Calculated properties

We ran r²SCAN on MgWTe₃O₁₂ in P2 and found that its Vzz at the Mg nucleus is -1.35 ×10²¹ V/m², its electric field gradient asymmetry η at the magnesium nucleus is 0.82, its unsigned quadrupole coupling constant (QCC) of Mg is 6.51 MHz, its highest-frequency Mg NQR line is 1.78 MHz, its Vzz at the W nucleus is -18.2 ×10²¹ V/m² and its electric field gradient asymmetry η at the tungsten nucleus is 0.01. We ran r²SCAN on Sr2AgCd in P21/m and found that its V/N is 33.8 Å^3/atom. We ran rVV10 on SbAs3O4F4 in P1 and found that its crystallographic density Dx is 4.002 g/cm³, its mean nearest-neighbour (NN) spacing is 1.853 Å, its a-axis length is 5.950 Å, its lattice parameter b is 6.140 Å, its unit-cell parameter c is 6.466 Å and its mean As–neighbor distance (3 nearest neighbors) is 1.838 Å. When BiSeI (bismuth selenoiodide) in P2₁/m is calculated with HSE06+BSE, the median ħω of optical transitions is 3.446 eV. We ran AMSET without the carriers' screening of phonons (r²SCAN's bands fitted to HSE06's, with spin-orbit coupling) on ScSbTe3 in Fddd (temperature: 600, bands: hse06, carriers: holes, doping: 19) and found that its p-type carrier mobility at 600 K computed with AMSET is 78 cm² V⁻¹ s⁻¹, its AMSET hole mobility along the second-best axis at 600 K is 70 cm² V⁻¹ s⁻¹, its ratio of POP to total scattering rate for holes in the pristine crystal at T = 600 K is 98 %, its hole POP scattering rate at 600 K (undoped crystal) is 96.3 per ps, its AMSET-calculated mobility at 600 K for a hole concentration of 10¹⁹ cm⁻³ is 73 cm² V⁻¹ s⁻¹ and its AMSET-predicted p-type electrical conductivity at a carrier density of 10¹⁹ cm⁻³ and T = 600 K is 117 S/cm. We ran r²SCAN on alpha-calcium zinc phosphate and found that its 1D u_rms(Ca) at 0 K is 0.050 Å, its 1D u_rms(Zn) at 0 K is 0.045 Å, its 1D u_rms(P) at 0 K is 0.041 Å and its 1D u_rms(O) at 0 K is 0.060 Å. We ran r²SCAN+rVV10 on La₃AuN in Ima2 and found that its ħω_p (intraband, unscreened) is 3.03 eV, its smallest principal value of unscreened ħω_p is 2.90 eV, its lowest volume plasmon energy Ep is 11.62 eV, its localized surface plasmon resonance quality factor −ε1/ε2 at 633 nm is 0.11, its fraction of incident sunlight absorbed by an opaque specimen is 47 % and its visible light transmittance of a 10 nm film is 35 %. When Cu6TaNbSe8 in F-43m is calculated with r²SCAN, the Cu 3d orbital occupancy per atom is 9.7, the centroid of the occupied Cu 3d PDOS (E_VBM = 0) is -2.17 eV, the Ta 5d orbital occupancy per atom is 4.0, the Nb 4d orbital occupancy per atom is 4.2, the centroid of the occupied Nb 4d PDOS (E_VBM = 0) is -3.13 eV and the Se 4p orbital occupancy per atom is 4.6. We ran r²SCAN+rVV10 on CaPdBi₂ in Cmcm and found that its imaginary dielectric function ε2 (interband only) at 3 eV is 11 and its imaginary dielectric function ε2 (interband only) at 5 eV is 7.9. We ran HSE06 with spin–orbit coupling on electrons in the conduction band of cubic hafnia and found that its absolute Seebeck coefficient S(T = 600 K) at doping level N = 1e+18 cm⁻³ is -666 μV K⁻¹, its absolute Seebeck coefficient S(T = 600 K) at doping level N = 1e+19 cm⁻³ is -468 μV K⁻¹, its absolute Seebeck coefficient S(T = 600 K) at doping level N = 1e+20 cm⁻³ is -275 μV K⁻¹ and its absolute Seebeck coefficient S(T = 600 K) at doping level N = 1e+21 cm⁻³ is -120 μV K⁻¹. When Co₃ZnAl₂ in P4/mmm is calculated with r²SCAN, the reflectivity at 450 nm is 49 %, the reflectivity at 550 nm is 49 %, the reflectivity at 633 nm is 52 % and the reflectivity at 650 nm is 53 %. When PrPd₂Al in Pnma is calculated with r²SCAN, the avg. Bader charge (Pr) is 1.53 e, the avg. Bader charge (Pd) is -1.46 e and the avg. Bader charge (Al) is 1.38 e. We ran HSE06 on GaV₃O₈ in Cm and found that its calculated minimum direct energy gap is 1.92 eV. We ran r²SCAN on ZrSnO₄ in Cmmm and found that its E_above_hull is 41 meV per atom, its energy of cohesion is 6.15 eV per atom, its crystallographic density Dx is 6.06 g/cm³ and its E_form (SOC) is -2.760 eV per atom. When Mn₂AuGe₂ in Pmma is calculated with r²SCAN, the minimum Mn–Ge interatomic distance is 2.58 Å and the closest Au–Au contact distance is 2.68 Å. When a vanadium substitutional on Mg in anti-bixbyite magnesium nitride is calculated with the study of a defect in HSE06 (with r²SCAN's lattice and size correction), the distance of the deepest charge transition level from the closer band edge, calculated with HSE06 is 1.15 eV. We ran r²SCAN on HfTi3Sb2As2 in P3m1 and found that its reflectivity at 450 nm is 48 %, its reflectivity at 550 nm is 47 %, its reflectivity at 633 nm is 48 % and its reflectivity at 650 nm is 48 %. We ran r²SCAN on Sr₂ZnAsN in P2₁/m and found that its constant-volume specific heat capacity at 298 K is 0.347 J g⁻¹ K⁻¹. When the LiCl(100)/BeS(100) interface, lattice match 2 is calculated with r²SCAN+rVV10, the ideal work of separation (W_sep) is 0.638 J m⁻², the shortest distance across the interface is 2.12 Å and the interface dipole is -1.44 eV. We ran r²SCAN shifted to the HSE06 gap on Na2CuF4 in P21/c and found that its direct optical absorption onset E_onset at 1 μm⁻¹ is 5.45 eV, its calculated absorption onset relative to the band gap is 0.01 eV, its direct optical absorption onset E_onset at 10 μm⁻¹ is 7.49 eV, its α_direct at λ = 589 nm is 0.00 per μm and its limiting efficiency of a 0.5-micrometre-thick solar cell based on the direct absorption spectrum is 0.0 %. We ran r²SCAN with HSE06 band edges on interstitial O (Oᵢ) in SbO₂F in Cc (chemical potential limit: equilibrium with host decomposition phases) and found that its defect formation energy with EF halfway between the VBM and CBM is 2.69 eV. When Ca₄Ti₃O₁₀ in Pbca is calculated with HSE06, the calculated minimum direct energy gap is 4.02 eV. When VSn in R3̄m is calculated with HSE06 (remark: doubtful: it includes the strain energy of another functional's geometry), the E_form is 0.31 eV per atom. Experimentally, ZnGa2O4 (Fd-3m) has a thermal conductivity of 22.13 W/(m K) (spinel, single crystal, 298 K). When cubic spinel zinc gallate (temperature: 300) is calculated with Boltzmann equation in r²SCAN, the average κL (r2SCAN, 300 K) is 23.68 W/(m K), the lattice contribution to the thermal conductivity along the least conducting axis at 300 K, calculated by solving the BTE with the r²SCAN functional is 23.68 W/(m K), the ratio of maximum to minimum directional lattice thermal conductivity at 300 K from the Boltzmann transport equation with the r2SCAN functional is 1.00, the r2SCAN Boltzmann-equation mean phonon linewidth relative to frequency at 300 K is 1.54 % and the relative coherence contribution to the lattice thermal conductivity at 300 K (BTE, r2SCAN) is 3.32 %. We ran r²SCAN on BaMoO₃ in R3̄m and found that its bulk modulus B0 is 145 GPa. Experimentally, CdTe (F-43m) has a shear modulus of 14.2 GPa. Experimentally, CdTe (cubic, F-43m) has a Young's modulus of 36.52 GPa. We ran GGA-PBEsol on CdTe (cadmium telluride) in P6₃/mmc and found that its DOS near EF (about ±0.2 eV) is 0.245 states/eV per atom, its mean carrier speed at the Fermi energy is 4.881 10⁵ m/s, its G_VRH is 11.24 GPa, its E_Hill is 31.60 GPa, its elastic modulus C11 is 68.90 GPa and its elastic modulus C12 is 49.11 GPa. We ran r²SCAN+DMFT at 600 K on Ag2Cu3O6 in C2/m (double counting: following, bands: r2scan, kelvin: 600) and found that its DMFT magnetic-ion character of the band-edge states (lesser of the two edge values, 0 if there is no gap or a broad band defines it) is 0.00 %. We ran r²SCAN on Pr₂Ir₃Al₉ in Cmcm (remark: 4f moments left out) and found that its net magnetization is 0.00 Bohr magnetons per atom. When Na5Tm4Si4O16F in I-4 is calculated with r²SCAN, the 1D u_rms(Na) at 0 K is 0.068 Å, the 1D u_rms(Tm) at 0 K is 0.030 Å, the 1D u_rms(Si) at 0 K is 0.040 Å, the 1D u_rms(O) at 0 K is 0.057 Å and the 1D u_rms(F) at 0 K is 0.061 Å. When SrCu in P6₃/mmc is calculated with r²SCAN+rVV10, the CIE 1976 lightness is 84, the a* (CIELAB colour) is 1, the CIE 1976 b* coordinate is 18 and the C*ab is 18. We ran r²SCAN+U on La₅V₂O₁₂ in C2 and found that its Curie–Weiss θ is 1.4 K. When interstitial H (Hᵢ) in CaZnOS (calcium zinc oxysulfide) in P6₃mc is calculated with HSE06, the charge-state transition level (+/−) referenced to the VBM is 2.86 eV and the charge-state transition level (+/−) under the CBM is 1.18 eV.